r2SCAN+rVV10 predicts that Au₂P₂S₆ (C2/m, #12) has a colour CIELAB (L*) of 54, a colour CIELAB (a*) of -2, a colour CIELAB (b*) of 1 and a colour CIELAB (C*) of 2.

DFT-r2SCAN gives Y₂PdAl (P4/mmm, #123) a colour CIELAB (L*) of 78, a colour CIELAB (a*) of 0.00, a colour CIELAB (b*) of 8 and a colour CIELAB (C*) of 8.

DFT-r2SCAN predicts that Sr₄InSn₃ (Pmm2, #25) has a colour CIELAB (L*) of 74, a colour CIELAB (a*) of -3, a colour CIELAB (b*) of 1 and a colour CIELAB (C*) of 3.

DFT-r2SCAN predicts that SrMg₉Al₂ (I4₁/amd, #141) has a colour CIELAB (L*) of 91, a colour CIELAB (a*) of -1, a colour CIELAB (b*) of -2 and a colour CIELAB (C*) of 2.